DFT results

Calculations on the (11-20) surface of RbScS2 (space group R-3m) (5.7 Å film) with r²SCAN yield a surface electron affinity of 2.52 eV.
Calculations on ordered Cs₀.₂₅K₀.₂₅Rb₀.₅MgBi (space group No. 107) with PBEsol yield an elastic constant C13 of 11.16 GPa, an elastic constant C33 of 25.63 GPa, an elastic constant C44 of 8.06 GPa, a Poisson's ratio (Hill average) of 0.244, a longitudinal speed of sound in a polycrystal of 2.635 km/s and a transverse speed of sound in a polycrystal of 1.534 km/s.
With PBEsol+D3(BJ), we obtain for calcium thioaluminate (space group No. 166) (+4.5% shear strain between [1-100] and [0001]) a lowest optical phonon at the zone centre (negative if imaginary) of 38.67 cm⁻¹.
Calculations on titanium diphosphide (space group No. 62) with r2SCAN+DMFT at 600 K with a fixed double counting, paramagnetic yield a paramagnet's gap by DMFT of 0.0 eV, a mass enhancement by DMFT of 1.10, an electronic heat capacity coefficient γ by DMFT, per formula unit of 1.2 mJ/(mol K²), a largest instantaneous local moment along one axis by DMFT of 1.57 μB and a paramagnet's largest lasting local moment along one axis by DMFT of 0.00 μB.
Calculations on Fe2GeSi (space group P4/mmm) with G₀W₀@r2SCAN yield a lifetime of electrons at 2 eV by G0W0 of 8.4 fs, an inelastic mean free path of electrons at 2 eV by G0W0 of 5.3 nm, an inelastic mean free path of electrons at 5 eV by G0W0 of 2.2 nm, a lifetime of holes at 2 eV by G0W0 of 8.6 fs and an inelastic mean free path of holes at 2 eV by G0W0 of 1.7 nm.
Calculations on BiPt₄Pd₄ (space group No. 139) with r²SCAN yield an absorption of a small sphere in water (400 to 700 nm) of 14 μm²/μm³ and an absorption of a small sphere in water (700 to 1350 nm) of 3.1 μm²/μm³.
Calculations on Ir₄CoSc₅ (space group No. 123) with r2SCAN + SOC yield an orbital moments (spins along c, Co) of 0.040 μB and an orbital moments (spins along a, Co) of 0.038 μB.
With r²SCAN, we obtain for the (010) surface of YNiSi3 (space group Cmmm) (ending in 2 Si over Ni) a surface energy of 2.10 J/m².